Calculated properties

BiNi2ScO6 (R3); r2SCAN+U; isochoric specific heat at 298 K: 0.418 J/(g K)
Mg2VSbO6 (R3); r2SCAN meta-GGA; isochoric specific heat at 298 K: 0.579 J/(g K)
InK3P2 (Ibam); r2SCAN+rVV10; isochoric specific heat at 298 K: 0.485 J/(g K)
VMg2F6 (P42/mnm); r2SCAN+U; isochoric specific heat at 298 K: 0.856 J/(g K)
MgSb2Te4 (R-3m); r2SCAN+rVV10; isochoric specific heat at 298 K: 0.219 J/(g K)
PrKSiSe4 (P21); r2SCAN+rVV10; isochoric specific heat at 298 K: 0.311 J/(g K)
Ta2Mg3O8 (Cmce); r2SCAN meta-GGA; isochoric specific heat at 298 K: 0.424 J/(g K)
ordered Cs1.5Na0.5MoO4 (P-3m1); r2SCAN meta-GGA; isochoric specific heat at 298 K: 0.382 J/(g K)
BiLa3O3 (C2/m); r2SCAN meta-GGA; isochoric specific heat at 298 K: 0.235 J/(g K)
In3BiNa4S8 (R-3m); r2SCAN meta-GGA; isochoric specific heat at 298 K: 0.415 J/(g K)
La3WO6(BO3) (P63); r2SCAN meta-GGA; isochoric specific heat at 298 K: 0.343 J/(g K)
CdBeGe2P4 (I-4); r2SCAN meta-GGA; isochoric specific heat at 298 K: 0.433 J/(g K)
CaSb2F12 (P-1); r2SCAN+rVV10; isochoric specific heat at 298 K: 0.591 J/(g K)
MgKBO3 (P213); r2SCAN meta-GGA; isochoric specific heat at 298 K: 0.842 J/(g K)
C12H24CaCl2N6O7 (C2); r2SCAN+rVV10; isochoric specific heat at 298 K: 1.11 J/(g K)
Cs2NaYCl6 (Fm-3m); r2SCAN+rVV10; isochoric specific heat at 298 K: 0.405 J/(g K)
K2SrCeSe4 (P2/m); r2SCAN+rVV10; isochoric specific heat at 298 K: 0.311 J/(g K)
IrP2O7 (P-1); r2SCAN meta-GGA; isochoric specific heat at 298 K: 0.423 J/(g K)
Lu6Ge4O17 (P2/c); r2SCAN meta-GGA; isochoric specific heat at 298 K: 0.316 J/(g K)
W2CuLaO8 (P-1); r2SCAN meta-GGA; isochoric specific heat at 298 K: 0.327 J/(g K)
α-SrBr2; r2SCAN+rVV10; isochoric specific heat at 298 K: 0.296 J/(g K)
Sn2Ag3Si3P6 (I-43m); r2SCAN meta-GGA; isochoric specific heat at 298 K: 0.367 J/(g K)
PrSc3(BO3)4 (C2/c); r2SCAN meta-GGA; isochoric specific heat at 298 K: 0.620 J/(g K)
Mn2Ba4O7 (Cmce); r2SCAN+U; isochoric specific heat at 298 K: 0.359 J/(g K)
V2SnCaO8 (C2/m); r2SCAN meta-GGA; isochoric specific heat at 298 K: 0.561 J/(g K)
Cd4TeSeS2 (I-42m); r2SCAN+rVV10; isochoric specific heat at 298 K: 0.263 J/(g K)
SrCuTe2O6 (C2/c); r2SCAN meta-GGA; isochoric specific heat at 298 K: 0.396 J/(g K)
InZnAsTe (R3m); r2SCAN+rVV10; isochoric specific heat at 298 K: 0.249 J/(g K)
CaBa2Se3 (P-3m1); r2SCAN+rVV10; isochoric specific heat at 298 K: 0.264 J/(g K)
FeLiGe2O6 (C2/c); r2SCAN+U; isochoric specific heat at 298 K: 0.596 J/(g K)
AgKP2O6 (P21/c); r2SCAN meta-GGA; isochoric specific heat at 298 K: 0.561 J/(g K)
CuInZrS3 (P21/m); r2SCAN meta-GGA; isochoric specific heat at 298 K: 0.381 J/(g K)